Computed values

PBEsol+DMFT at 600 K with a fixed double counting predicts that MnNi2 in Pnma (double counting: fixed, kelvin: 600) has a magnetic-ion contribution to the states at the poorer edge of the DMFT gap (0 if there is no gap or a wide band sets it) of 0.0 % and a mean persistent Mn moment (DMFT) of 3.5 μB. PBEsol+DMFT at 600 K with a fixed double counting predicts that ScNbMn2Si2 in P-62m (double counting: fixed, kelvin: 600) has a magnetic-ion contribution to the states at the poorer edge of the DMFT gap (0 if there is no gap or a wide band sets it) of 0.0 %. PBEsol+DMFT at 600 K gives cubic BaMoO3 a magnetic-ion contribution to the states at the poorer edge of the DMFT gap (0 if there is no gap or a wide band sets it) of 0.0 %. PBEsol+DMFT at 600 K with a fixed double counting predicts that Sm2MnRu2RhSi4 in C222 (double counting: fixed, kelvin: 600) (remark: 4f levels left out) has a magnetic-ion contribution to the states at the poorer edge of the DMFT gap (0 if there is no gap or a wide band sets it) of 0.0 %. PBEsol+DMFT at 600 K with a fixed double counting gives MnRuOs in Amm2 (double counting: fixed, kelvin: 600) a magnetic-ion contribution to the states at the poorer edge of the DMFT gap (0 if there is no gap or a wide band sets it) of 0.0 %. PBEsol+DMFT at 600 K predicts that KCoO2 in P4/nmm (double counting: following, kelvin: 600) has a magnetic-ion contribution to the states at the poorer edge of the DMFT gap (0 if there is no gap or a wide band sets it) of 85 %. PBEsol+DMFT at 600 K with a fixed double counting gives V3Sb2 in C2/m (double counting: fixed, kelvin: 600) a magnetic-ion contribution to the states at the poorer edge of the DMFT gap (0 if there is no gap or a wide band sets it) of 0.0 %. PBEsol+DMFT at 600 K gives MgMnO2 in P4/mmm (double counting: following, kelvin: 600) a magnetic-ion contribution to the states at the poorer edge of the DMFT gap (0 if there is no gap or a wide band sets it) of 0.0 %. PBEsol+DMFT at 600 K with a fixed double counting gives Ti5GeSb2 in I4/mcm a magnetic-ion contribution to the states at the poorer edge of the DMFT gap (0 if there is no gap or a wide band sets it) of 0.0 %. PBEsol+DMFT at 600 K with a fixed double counting predicts that Co2PdBe2 in I4/mmm (double counting: fixed, kelvin: 600) has a magnetic-ion contribution to the states at the poorer edge of the DMFT gap (0 if there is no gap or a wide band sets it) of 0.0 %. PBEsol+DMFT at 600 K with a fixed double counting gives FePd3 in P63/mmc (double counting: fixed, kelvin: 600) a magnetic-ion contribution to the states at the poorer edge of the DMFT gap (0 if there is no gap or a wide band sets it) of 0.0 %. PBEsol+DMFT at 600 K with a fixed double counting gives TiFeAs in Pnma (double counting: fixed, kelvin: 600) a magnetic-ion contribution to the states at the poorer edge of the DMFT gap (0 if there is no gap or a wide band sets it) of 0.0 %.